C10H20CuN2O4 in P1 by r2SCAN+rVV10 => energy above the convex hull 96 meV per atom, atomisation energy per atom 4.41 eV/atom, ρ 1.72 g cm⁻³